Within GFN1-xTB (tight binding), Ni₃Co₂Si₁₀ in Immm, No. 71 is found to have a conventional cell volume of 429.0 Å³ and a number of atoms in the cell of 30.

NiLi₇N₂ in P3m1, No. 156 was studied in r2SCAN, where its unit cell volume (Z = 1) equals 123.3 Å³.

Within PBEsol, PbBaGe₂O₆ in P4/mmm, No. 123 is found to have a unit cell volume of 116.4 Å³, a number of atoms in the cell of 10 and a volume per atom of 11.64 Å³.

Al₂MnCa₂Si₃O₁₃ in P2₁/m, No. 11 was studied in r2SCAN+U, where its unit cell volume equals 476.7 Å³ and its number of formula units Z equals 2.

Within MACE-MPA-0 (machine-learned potential), Hf₄Cu₃SnO₁₂ in Im3̄, No. 204 is found to have a volume of the conventional unit cell of 476.0 Å³ and a number of atoms in the cell of 40.

NbZrPb₂O₆ in R3m, No. 160 was studied in SevenNet-0 (machine-learned potential), where its unit cell volume (hexagonal axes) equals 437.6 Å³ and its number of atoms in the cell equals 30.

BaSrTeS in R3m was studied in r2SCAN+rVV10, where its unit cell volume (hexagonal axes) equals 415.7 Å³ and its number of formula units Z equals 3.

Within MACE-MPA-0 (machine-learned potential), SnCu₂Se₂Te in Imm2, No. 44 is found to have a unit cell volume (Z = 2) of 309.4 Å³.

Within PBEsol, Ba3GeO5 in P-43m is found to have a unit cell volume (Z = 1) of 168.7 Å³.

AlBiAsSb in R3m, No. 160 was studied in PBEsol, where its volume of the conventional unit cell (hexagonal axes) equals 297.2 Å³ and its number of formula units Z equals 3.

Within PBE, matlockite-type BaBrF is found to have a conventional cell volume of 156.7 Å³, a number of atoms in the cell of 6 and a volume per atom of 26.12 Å³.

Within rev-vdW-DF2, PbCuO2 in P4mm is found to have a unit-cell volume (Z = 1) of 59.57 Å³.

Within r2SCAN, CaCeN2 in I41/amd is found to have a volume of the conventional unit cell of 249.9 Å³ and a number of atoms in the cell of 16.

Within LDA, Ca2SiTe4 in I-42m is found to have a cell volume of 510.0 Å³ and a number of formula units Z of 2.

VWSe₄ in P3̄m1, No. 164 was studied in PBE+D3(BJ), where its unit cell volume equals 234.5 Å³, its number of atoms in the cell equals 12 and its volume per atom equals 19.54 Å³.

Within r2SCAN, Cd₄Zn₂SeTe₅ in Pmm2, No. 25 is found to have a unit cell volume of 382.2 Å³ and a number of atoms in the cell of 12.

Within PBEsol, rock-salt PbSe in Fm-3m is found to have a unit-cell volume of 226.6 Å³, a number of atoms in the cell of 8 and a volume per atom of 28.33 Å³.

Within GFN1-xTB (tight binding), Pd in Fm-3m is found to have a volume of the conventional unit cell of 63.32 Å³ and a number of atoms in the cell of 4.

Within PET-MAD-S 1.6 (machine-learned potential), BaPdCuSb2 in P4/nmm is found to have a unit cell volume of 240.8 Å³ and a number of atoms in the cell of 10.

Within LDA, SnAgAu in Imm2, No. 44 is found to have a volume of the conventional unit cell (Z = 2) of 122.4 Å³.

Within r2SCAN, Cu₃SrO₃ in C2/m, No. 12 is found to have a unit-cell volume (140 atoms) of 1805 Å³.

alpha-Bi₂Se₃ was studied in optB86b-vdW, where its volume of the unit cell (hexagonal axes) equals 435.0 Å³ and its number of atoms in the cell equals 15.

Within r2SCAN+rVV10, Pt₄BaGe₂ in P4₂/mnm, No. 136 is found to have a unit cell volume of 254.9 Å³ and a number of atoms in the cell of 14.

Within PET-OMat-S (machine-learned potential), HfTiN2 in C2 is found to have a conventional cell volume (24 atoms) of 258.2 Å³.